Simulation summary

Formula & Space group & Case & Functional & Remark & Result \\
\hline
10H-SiC & P3m1 & v_C defect, Wyckoff position 1a (0, 0, 0.48) & r2SCAN with HSE06 band edges & - & zero phonon line (hole capture at charge +1) 1.69 eV; relaxation energy (hole capture at charge +1) 0.57 eV; mean phonon energy (hole capture at charge +1) 68 meV; lower bound on the Huang Rhys factor (hole capture at charge +1) 8.4; classical barrier to nonradiative capture (hole capture at charge +1) 0.55 eV; emission peak if radiative (hole capture at charge +1) 1.12 eV \\
tetragonal InCuGeSe4 & I-4 & Cu_In defect & r2SCAN+rVV10 with HSE06 band edges & further charges may be stable & zero phonon line (hole capture at charge -2) 1.13 eV; relaxation energy (hole capture at charge -2) 0.09 eV; emission peak if radiative (hole capture at charge -2) 1.04 eV; emission width at 300 K (hole capture at charge -2) 0.16 eV \\
cubic Dy2O3 & - & W_i defect & HSE & further charges may be stable & zero phonon line (hole capture at charge +2) 3.16 eV; relaxation energy (hole capture at charge +2) 0.95 eV; mean phonon energy (hole capture at charge +2) 57 meV; lower bound on the Huang Rhys factor (hole capture at charge +2) 16.7; classical barrier to nonradiative capture (hole capture at charge +2) 1.28 eV; emission peak if radiative (hole capture at charge +2) 2.21 eV \\
α-cristobalite GeO2 & P41212 & Ga on Ge's site & r2SCAN with HSE06 band edges & - & zero phonon line (electron capture at charge 0) 3.06 eV; relaxation energy (electron capture at charge 0) 1.24 eV; mean phonon energy (electron capture at charge 0) 57 meV; lower bound on the Huang Rhys factor (electron capture at charge 0) 21.6; classical barrier to nonradiative capture (electron capture at charge 0) 0.67 eV; emission peak if radiative (electron capture at charge 0) 1.82 eV \\
BaSi6ON8 & Imm2 & N on Si's site, site 8e at 0.2 0.34 0.97 & r2SCAN with HSE06 band edges & further charges may be stable & zero phonon line (hole capture at charge -2) 2.96 eV; relaxation energy (hole capture at charge -2) 1.45 eV; mean phonon energy (hole capture at charge -2) 71 meV; classical barrier to nonradiative capture (hole capture at charge -2) 0.40 eV; emission peak if radiative (hole capture at charge -2) 1.52 eV; emission width at 300 K (hole capture at charge -2) 0.80 eV \\
2H-WS2 & P63/mmc & Cl on S's site & HSE & - & zero phonon line (hole capture at charge 0) 1.11 eV; relaxation energy (hole capture at charge 0) 0.42 eV; mean phonon energy (hole capture at charge 0) 23 meV; lower bound on the Huang Rhys factor (hole capture at charge 0) 17.9; classical barrier to nonradiative capture (hole capture at charge 0) 0.28 eV; emission peak if radiative (hole capture at charge 0) 0.68 eV \\
ScNbO4 & Pnc2 & Sc on Nb's site & r2SCAN with HSE06 band edges & further charges may be stable & zero phonon line (electron capture at charge -1) 3.57 eV \\
wurtzite BeTe & - & Be_i defect & r2SCAN with HSE06 band edges & - & zero phonon line (electron capture at charge +2) 1.69 eV; relaxation energy (electron capture at charge +2) 0.80 eV; emission peak if radiative (electron capture at charge +2) 0.90 eV; emission width at 300 K (electron capture at charge +2) 0.48 eV \\
monoclinic Al2Si2O7 & C2/m & Ti_Al defect & r2SCAN with HSE06 band edges & The perfect crystal gains by a distortion that a defect or a carrier set off in another calculation, so it is probably unstable at 0 K, and these numbers are for the undistorted form; Its formation energy is below zero at every Fermi level, so either the crystal takes up this defect in bulk, or a competing phase that would limit it isn't listed & zero phonon line (electron capture at charge +1) 4.12 eV; relaxation energy (electron capture at charge +1) 1.93 eV; mean phonon energy (electron capture at charge +1) 69 meV; classical barrier to nonradiative capture (electron capture at charge +1) 0.62 eV; emission peak if radiative (electron capture at charge +1) 2.18 eV; emission width at 300 K (electron capture at charge +1) 0.92 eV \\
CaFe2O4-type Co2CaO4 & - & La_Ca defect & r2SCAN with HSE06 band edges & further charges may be stable & zero phonon line (hole capture at charge 0) 2.51 eV; relaxation energy (hole capture at charge 0) 0.32 eV; mean phonon energy (hole capture at charge 0) 57 meV; lower bound on the Huang Rhys factor (hole capture at charge 0) 5.5; classical barrier to nonradiative capture (hole capture at charge 0) 3.79 eV; emission peak if radiative (hole capture at charge 0) 2.19 eV \\
rhombohedral AgBS2 & R3c & Ag_i defect & r2SCAN with HSE06 band edges & further charges may be stable & zero phonon line (hole capture at charge -1) 1.97 eV; relaxation energy (hole capture at charge -1) 0.37 eV; emission peak if radiative (hole capture at charge -1) 1.60 eV; emission width at 300 K (hole capture at charge -1) 0.34 eV \\
hexagonal Sc2Se3O9 & P63/m & N_O defect, site multiplicity 6, Wyckoff letter h, frac. coords 0.13 0.51 0.25 & r2SCAN with HSE06 band edges & - & zero phonon line (electron capture at charge 0) 3.25 eV; relaxation energy (electron capture at charge 0) 0.98 eV; mean phonon energy (electron capture at charge 0) 64 meV; lower bound on the Huang Rhys factor (electron capture at charge 0) 15.2; classical barrier to nonradiative capture (electron capture at charge 0) 1.33 eV; emission peak if radiative (electron capture at charge 0) 2.28 eV \\